First-principles data

optB88-vdW gives Zr2SeS in Ama2 (remark: doubtful: it includes the strain energy of another functional's geometry) a relative energy vs. Imma ordering of -10.36 meV per atom.